Computed values

C5H7Cl2N5 (space group Pnma) by rVV10 (remark: doubtful) -> hole effective mass mh* harmonically averaged over directions 1.792 m0
BaZnSi2N4 (space group I-4) by r2SCAN -> hole effective mass mh* harmonically averaged over directions 1.409 m0
C4HN5 (space group P21/c) by rVV10 -> hole effective mass mh* harmonically averaged over directions 5.212 m0
Mg2Zn3O5 (space group Imm2) by HSE06 -> hole effective mass mh* harmonically averaged over directions 1.197 m0, VRH shear modulus G 47.66 GPa, E_VRH 128.1 GPa, ν_VRH 0.344, vL (polycrystal) 6.644 km s⁻¹, vt (polycrystal) 3.242 km s⁻¹
K2YO6Br (space group Fm-3m) by r2SCAN+D3(BJ)-ATM (remark: doubtful) -> hole effective mass mh* harmonically averaged over directions 1.881 m0
Au3VTe4 (space group P-43m) by LDA -> hole effective mass mh* harmonically averaged over directions 0.256 m0, VRH shear modulus G 15.08 GPa, E_VRH 38.94 GPa, second-order elastic constant C11 52.18 GPa, second-order elastic constant C12 20.49 GPa
BaZrSn2O6 (space group P4mm) by HSE06 (remark: doubtful) -> hole effective mass mh* harmonically averaged over directions 1.087 m0
YTeBr (space group Pmmn) by LDA (remark: doubtful) -> hole effective mass mh* harmonically averaged over directions 0.449 m0
SnPbBiSbO4Cl2 (space group Amm2), periodic 1/1 multilayer by LAK -> hole effective mass mh* harmonically averaged over directions 2.843 m0
K2LiAgThO4 (space group Cm) by PBEsol (remark: doubtful) -> hole effective mass mh* harmonically averaged over directions 3.854 m0
wurtzite AlN (space group P63mc), +4.5% shear strain between [1-100] and [11-20] by PBEsol (remark: doubtful: the result may have an error that comes from the set-up or the analysis) -> hole effective mass mh* harmonically averaged over directions 0.721 m0
Mg2Zn5Se2Te5 (space group R3m) by r2SCAN -> hole effective mass mh* harmonically averaged over directions 0.325 m0